Mn3FeSn2(PO4)6 (P1) by r²SCAN+U → site moments (Fe) -3.96 μB
CdH12TeO9 (R3) by HSE06+BSE → binding energy of the lowest direct exciton 1.782 eV, energy of the lowest bright exciton 4.151 eV, refractive index at 589 nm with excitons 1.712
Mg2Au9 (C2/m) by DFT (r2SCAN) → interband ε2 (0.5 eV) 108, interband ε2 (0.75 eV) 74, interband ε2 (1 eV) 39, interband ε2 (1.25 eV) 23, interband ε2 (1.5 eV) 13, interband ε2 (2 eV) 6.4
Ti6FeSn2 (P-62m) by DFT (r2SCAN) → states at the Fermi level 0.60 per eV per atom
Ag3BiCd2O6 (C2/m) by HSE06 + spin-orbit coupling → mean electron effective mass 0.34 electron masses
P4mm BaTiO3(110) on Fm-3m CaF2(110) by r²SCAN+rVV10 with HSE06 band edges → valence offset (film less substrate) 3.11 eV, conduction offset (film less substrate) -3.10 eV
C4H6I2N2Zn (Cmcm), at 4 GPa by GLLB-SC → theoretical smallest direct gap 5.273 eV
Bi2TeSe2 (R3m) by r²SCAN+rVV10 shifted to the HSE06 gap → refractive index at 589 nm (across c) 6.23, refractive index at 589 nm (along c) 5.25
AuS2Br (C2221) by rev-vdW-DF2 → lowest optical phonon at the zone centre (negative if imaginary) 34.08 cm⁻¹
MgTaNbO6 (P-31c) by DFT (r2SCAN) → field gradient Vzz (O) 2.00 ×10²¹ V/m², field gradient's asymmetry (O) 0.44, quadrupole coupling size (O) 1.24 MHz, highest NQR line (O) 0.359 MHz
Y2AgSn (Amm2) by hybrid DFT (HSE06) → lowest optical phonon at the zone centre (negative if imaginary) 77.55 cm⁻¹
KScO2 (R-3m), O vacancy by DD-RSH-CAM (remark: further charges may be stable) → transition level above valence band (+2/+1) 3.76 eV, transition level below conduction band (+2/+1) 3.38 eV, transition level above valence band (+1/0) 5.23 eV, transition level below conduction band (+1/0) 1.91 eV
HfZrNi4 (F-43m) by DFT (PBEsol) → lowest optical phonon at the zone centre (negative if imaginary) 91.08 cm⁻¹
Sc4GaSiN2 (P-6m2) by DFT (r2SCAN) → electrons per atom (filled shells, Si 3p) 3.0, band centre from the Fermi level (filled shells, Si 3p) -2.51 eV, electrons per atom (filled shells, N 2p) 4.2, band centre from the Fermi level (filled shells, N 2p) -4.09 eV
Sr2Ir4SnSb3 (P-4m2) by DFT (r2SCAN) → shear modulus 41.4 GPa, Young's modulus 112 GPa, Poisson ratio 0.35, density 10.8 g/cm³, hydrostatic bulk modulus 122 GPa, universal anisotropy index 0.18
HfTaFe (I4mm) by DFT (r2SCAN) → field gradient Vzz (Hf) -1.62 ×10²¹ V/m², field gradient's asymmetry (Hf) 0.00, quadrupole coupling size (Hf) 132 MHz, highest NQR line (Hf) 28.3 MHz, field gradient Vzz (Ta) 11.5 ×10²¹ V/m², field gradient's asymmetry (Ta) 0.00
IrF5 (C2/c) by r²SCAN+rVV10 → energy above hull 36 meV/atom, cohesive energy 3.59 eV/atom, density 6.32 g/cm³, formation energy with spin-orbit coupling -1.623 eV/atom
ScPSe3S (P-1), Se vacancy, site 2i at 0.12 0.54 0.79 by DD-RSH-CAM (remark: further charges may be stable) → transition level above valence band (+2/+1) 0.35 eV, transition level below conduction band (+2/+1) 2.00 eV, transition level above valence band (+1/0) 0.77 eV, transition level below conduction band (+1/0) 1.58 eV
SiGe (110)–rhenium monosilicide interface by r²SCAN with HSE06 band edges → electron barrier 0.77 eV, hole barrier 0.27 eV
InBi (Fm-3m) by r²SCAN+rVV10 → density 8.94 g/cm³, energy above competing phases 60 meV/atom, cohesive energy 2.58 eV/atom, states at Fermi level 0.61 per eV per atom
ZnIn3AsTe4 (P1), Ga incorporated on the Zn sublattice (Ga_Zn), substitution level 1/4 by DFT (LDA) → theoretical widest gap near the Fermi level 0.438 eV, theoretical gap between filled and empty levels 0.000 eV
AlSb (F-43m) by PET-OMat-S (machine-learned potential) → mean lattice thermal conductivity at 300 K 39.47 W/(m K), mean lattice thermal conductivity at 300 K with a single isotope of each element 40.57 W/(m K) [observed: thermal conductivity = 0.56 W/(cm K) (zincblende, polycrystal, 300 K, large grain)]
Fe3GaAl2 (Pmmm) by DFT (r2SCAN) → bulk modulus 137 GPa
C13H13ClN2O2 (P2_1) by r²SCAN+rVV10 → theoretical least direct gap 3.27 eV